Computed values

MS-B86bl run on Nb2PtRh5 in Fmm2, orthorhombic, near pair (remark: doubtful: the average over energy may be far from the value at the Fermi level itself, and can even change the other way) finished: near-Fermi-level density of states (DOS, window half-width ≈ 0.4 eV) = 0.546 states/eV per atom
AM05 run on antiperovskite MgCo3C finished: near-Fermi-level density of states (DOS, window half-width ≈ 0.4 eV) = 0.958 states/eV per atom, spin polarization near EF = -30.21 %, maximum site-projected spin moment = 0.381 μ_B
PBEsol run on Ta4CuGa in P4/mcc finished: near-Fermi-level density of states (DOS, window half-width ≈ 0.4 eV) = 0.729 states/eV per atom
N12 run on ZrNb2N3 in R32, rhombohedral, carbon dopant on a nitrogen site, with 4.17% carbon finished: near-Fermi-level density of states (DOS, window half-width ≈ 0.4 eV) = 0.356 states/eV per atom
SOGGA run on Gd2Ni8SiGe in Immm finished: near-Fermi-level density of states (DOS, window half-width ≈ 0.4 eV) = 0.645 states/eV per atom, spin polarization near EF = 2.29 %, maximum site-projected spin moment = 6.804 μ_B
PBEsol run on Hf4AuGeN2 in P-6m2 finished: near-Fermi-level density of states (DOS, window half-width ≈ 0.4 eV) = 0.397 states/eV per atom
r2SCAN run on TiNb11 in Cmmm, -2% uniaxial strain along [100] finished: near-Fermi-level density of states (DOS, window half-width ≈ 0.4 eV) = 1.397 states/eV per atom
HSE06 run on Sr2CaIn3Bi6 in C2/m, monoclinic, +4.5% shear, axes [001] and [010] finished: near-Fermi-level density of states (DOS, window half-width ≈ 0.4 eV) = 0.390 states/eV per atom, strain energy = 2.322 meV/atom, stress in shear = 0.552 GPa